Computed values

SrYAuSe3 [P21/m] | r²SCAN | conventional cell volume (12 atoms) 313.7 Å³
Au1 Cd3 Hg8 S4 Te8 [Cm] | r2SCAN+rVV10 | conventional cell volume (48 atoms) 1475 Å³
CsCl-type VRu | r²SCAN (remark: doubtful: a missing or small moment may come from starting with too little spin, or none) | conventional cell volume 26.63 Å³ | number of atoms in the cell 2
PtRhNi [P3m1] | SevenNet-0 (machine-learned potential) | cell volume V 82.55 Å³ | number of formula units Z 2
Ge4 La1 Sr1 [I-4m2] | rMS-RPBEl | unit cell volume 300.0 Å³ | number of formula units Z 2 | volume per atom 25.00 Å³
Cu3 Li1 Se4 Ti1 [P-43m] | WC | conventional cell volume 182.2 Å³ | number of atoms in the cell 9 | volume per atom 20.25 Å³
δ-WN [P-6m2] | LAK | unit cell volume 20.66 Å³ | number of formula units Z 1 | volume per atom 10.33 Å³
WC-type MoN [P-6m2] | PET-OMat-S (machine-learned potential) | volume of the conventional unit cell 20.34 Å³ | number of formula units Z 1
Y2PdZn [P4/mmm] | r2SCAN+rVV10 | unit cell volume 86.91 Å³ | number of formula units Z 1
Cd2SnSiAs4 [I-42m] | r2SCAN+SOC | unit cell volume 416.9 Å³ | number of formula units Z 2
Ta2VC3 [Immm] | GGA-PBE | conventional cell volume (12 atoms) 125.6 Å³
Al1 Ga1 In1 N4 Y1 [Pm] | HSE | volume of the conventional unit cell (Z = 1) 107.6 Å³ | volume per atom 13.45 Å³